## Rb6ICl5 [C2/m]
r2SCAN+rVV10 results
energy above the convex hull: 19 meV per atom
cohesive energy Ec: 3.25 eV/atom
theoretical density: 3.03 g/cm3
ΔEf with SOC: -2.165 eV/atom

## hafnium iridium antimonide (Hf6IrSb2) [P-62m]
DFT (r2SCAN) results
resistivity–mean free path product along the worst axis: 59.1 ×10⁻¹⁶ Ω m²